Task: estimate the PET-MAD-S 1.6 (machine-learned potential) result for AlTaCN (P3m1).
Answer: unit cell volume 50.01 Å³ and number of atoms in the cell 4

Q: What does r²SCAN give for RbPbO2 (R-3m)?
A: The unit cell volume (hexagonal axes, 12 atoms) is 218.6 Å³.